DFT results

Within PBEsol+D3(BJ)-ATM, Cu2ZnBr4 (space group P-42m) is found to have a unit cell volume of 162.1 Å³, a number of formula units Z of 1 and a volume per atom of 23.15 Å³.

Sc3HfAl2C2 (space group P3m1) was studied in SevenNet-l3i5 (machine-learned potential), where its unit cell volume (Z = 1) equals 139.2 Å³.

Within PBEsol, Pu4Sb3P (space group Pm-3m) is found to have a unit cell volume of 219.6 Å³, a number of formula units Z of 1 and a volume per atom of 27.45 Å³.

Within r²SCAN, InGeTe2 (space group P4/mmm) is found to have a unit cell volume of 113.8 Å³ and a number of atoms in the cell of 4.

Within r2SCAN+rVV10, BaHfSb2 (space group R-3m) is found to have a unit cell volume (hexagonal axes) of 381.8 Å³ and a number of formula units Z of 3.

Within PBE, CaTi2O5 (space group Pmmn) is found to have a unit cell volume of 214.6 Å³, a number of formula units Z of 2 and a volume per atom of 13.41 Å³.

BaNiGa3 (space group I4mm) was studied in SevenNet-l3i5 (machine-learned potential), where its unit cell volume equals 213.2 Å³ and its number of formula units Z equals 2.

NaCaSiO3(OH) (space group P21) was studied in r²SCAN, where its unit cell volume (16 atoms) equals 185.4 Å³.